At the r²SCAN level, filled skutterudite PrFe4Sb12 shows a bulk elastic modulus of 76 GPa.

At the r2SCAN+rVV10 level, Y6BiSb2Te3 in C2/m, No. 12 shows a bulk elastic modulus of 65 GPa.

At the r²SCAN level, NaMn4N4 in I4/m, No. 87 shows a bulk elastic modulus of 107 GPa.

According to r²SCAN, Zr3Ni4Sb2As2 in I-42m, No. 121 has a bulk elastic modulus of 122 GPa.

At the r²SCAN level, Sc4CP2 in Pbam shows a bulk elastic modulus of 106 GPa.

At the r²SCAN level, lithium dysprosium tungstate in P2/c, No. 13 shows a bulk elastic modulus of 92 GPa.

At the r²SCAN level, Fe6GaIn in P4/mmm shows a bulk elastic modulus of 140 GPa.

According to r2SCAN+rVV10, C12H12N2O3 in P-1 has a bulk elastic modulus of 16 GPa.

At the PBEsol level, MoMnGaC in P-3m1, No. 164 shows a bulk elastic modulus of 189 GPa.

According to r²SCAN, ScRhSi in Pnma has a bulk elastic modulus of 159 GPa.

According to MACE-MPA-0 (machine-learned potential), L12 UIn3 (remark: not the ground state) has a bulk elastic modulus of 66 GPa.

According to r2SCAN+rVV10, TaNi2Te2S in P2_1/m, No. 11 has a bulk elastic modulus of 40 GPa.